Sc₃SeS₂ (space group Immm, #71)
functional: r2SCAN
450 nm reflectance: 16 %
550 nm reflectance: 56 %
633 nm reflectance: 71 %
650 nm reflectance: 73 %

In₃SbTe₂ (space group P-3m1, #164)
functional: r2SCAN+rVV10
450 nm reflectance: 60 %
550 nm reflectance: 58 %
633 nm reflectance: 50 %
650 nm reflectance: 49 %